Calculated properties

Task: estimate the rev-vdW-DF2 result for V2Hf2S5Se3 (#6).
Answer: total magnetic moment per atom 0.2 μB/atom

Q: What does HSE06 give for the ordered Hg0.6Zn0.4Te(100) surface (#5) (10.0 Å thick layer)?
A: The computed energy gap is 2.0 eV.

Q: What does r2SCAN + spin-orbit coupling give for Sc2FeAl3 (#166)?
A: The magnetic anisotropy energy density is -0.24 MJ/m³, the magnetocrystalline anisotropy (MCA) is -0.16 meV per magnetic atom and the spin part of the magnetisation is 0.33 T.

Q: What does r²SCAN give for the (10-1) surface of calcium peroxide (CaO2) (#15) (outermost layer O, subsurface Ca)?
A: The outward relaxation of surface O atoms relative to the slab center is 0.01 Å.

Q: What does r²SCAN give for Sr2ZnGa3 (#8)?
A: The unscreened plasma frequency is 3.37 eV, the square root of the mean-square Fermi velocity is 5.86 ×10⁵ m/s, the λ × ρ_0 is 26.1 ×10⁻¹⁶ Ω m², the lowest plasma frequency ω_p is 2.93 eV, the largest intraband plasma frequency is 3.91 eV and the figure of merit ρλ along the optimal transport axis is 19.9 ×10⁻¹⁶ Ω m².

Task: estimate the BEEF-vdW result for gallium(III) oxide (Ga2O3) (#160) (-1.5% biaxial strain parallel to (0001)).
Answer: strain energy 7.081 meV per atom and average in-plane normal stress (+ tensile, − compressive) -6.871 GPa

Q: What does r2SCAN+U shifted to the HSE06 gap give for Sr6MgW4O18 (P1)?
A: The refractive index n (λ → ∞) is 2.06, the electronic contribution to the dielectric constant is 4.23, the refractive index at a wavelength of 589 nm is 2.21, the long-wavelength Δn is 0.145, the birefringence at 589 nm is 0.313 and the direct optical absorption onset E_onset at 1 μm⁻¹ is 2.06 eV.

Q: What does r²SCAN give for RuCuZn2 (#123)?
A: The rigidity modulus is 78.1 GPa, the Young's modulus E is 204 GPa, the Poisson ratio (ν) is 0.30, the theoretical density is 9.51 g/cm^3, the hydrostatic bulk modulus is 174 GPa and the universal elastic anisotropy index is 1.3.

Q: What does r2SCAN+rVV10 shifted to the HSE06 gap give for C22H13BrO3 (#2)?
A: The n (λ = 589 nm, E at 32° to a) is 1.71, the principal refractive index at 589 nm (21° from b) is 2.12 and the n at 589 nm along the indicatrix axis 30° from the crystallographic c axis is 2.65.

Task: estimate the r²SCAN result for the (010) surface of SrZr(PO4)2 (P-1) (ending in Sr over O).
Answer: γ_surf 0.7 J m-2

Task: estimate the r²SCAN result for TiRhSi (#62) (remark: without LO-TO splitting).
Answer: maximum zone-center phonon frequency (no LO-TO splitting) 417 cm^-1

Q: What does r2SCAN+rVV10 give for Fr2Rb5O2Br3 (#139)?
A: The electron DOS mass m_de is 0.35 m_0, the effective DOS N_c (T = 300 K) is 5.3e+18 per cm³, the energy offset of the second conduction band from the first is 0.85 eV, the effective mass of a hole (m*_h) is 1.6 m_0, the hole DOS effective mass is 5.1 m_0 and the valence band effective density of states N_v at 300 K is 2.9e+20 per cm³.

Task: estimate the rVV10 result for Hf3PtSe6Te2 (P2/m) (remark: without LO-TO splitting).
Answer: maximum zone-center phonon frequency (no LO-TO splitting) 210 cm^-1

Q: What does r²SCAN give for B11 ZrAg?
A: The % change in a per 1% change in cell volume is 0.33 and the Δc/c_0 in percent at a ΔV/V_0 of 1% is 0.34.

Q: What does r²SCAN give for the V5Ni(010) surface (#65) (6.0 Å thick layer)?
A: The workfunction is 4.8 eV.

Task: estimate the r²SCAN result for TlBa4Bi3O12 (#12).
Answer: σ_abs/V for a small spherical nanoparticle in water at λ = 400–700 nm 10 μm²/μm³ and σ_abs/V for a small spherical nanoparticle in water at λ = 700–1350 nm 11 μm²/μm³

Q: What does r²SCAN give for YPd4ZnAl2 (#166)?
A: The real part of the relative permittivity at 633 nm is -11 and the imaginary part of the dielectric function at 633 nm is 9.0.

Task: estimate the r²SCAN result for Ba2In3Sn (#25).
Answer: unscreened plasma frequency 2.50 eV, square root of the mean-square Fermi velocity 4.69 ×10⁵ m/s, λ × ρ_0 38.2 ×10⁻¹⁶ Ω m², lowest plasma frequency ω_p 2.37 eV, largest intraband plasma frequency 2.56 eV and figure of merit ρλ along the optimal transport axis 34.9 ×10⁻¹⁶ Ω m²

Q: What does r2SCAN+D3(BJ) give for bismuth selenobromide (BiSeBr) (#186)?
A: The volume is 32 Å^3/atom.

Task: estimate the r2SCAN+rVV10 result for the In2GeTe(110) surface (#122).
Answer: surface ionization energy 4.8 eV

Task: estimate the r²SCAN result for TlGeIBr2 (#8).
Answer: band gap E_g neglecting spin-orbit coupling (r2SCAN) 0.81 eV

Task: estimate the PBEsol result for Ni2In3 (P-3m1) (-1.6% uniaxial strain along [11-20]) (remark: without LO-TO splitting).
Answer: maximum zone-center phonon frequency (no LO-TO splitting) 210 cm^-1

Task: estimate the HSE06 result for Al at the Mg position in tetragonal strontium magnesium tungstate (remark: further charges may be stable).
Answer: (1+/0) thermodynamic transition level above the valence band edge 4.09 eV and (1+/0) thermodynamic transition level below the conduction band edge 0.37 eV

Q: What does r2SCAN with HSE06 band edges give for Sn at the Ga position in indium gallium zinc oxide (ZnInGaO4) (#160) (at the allowed chemical potentials that minimize its formation energy) (remark: further charges may be stable)?
A: The E_f(q = +1, E_F = E_VBM) is -2.11 eV.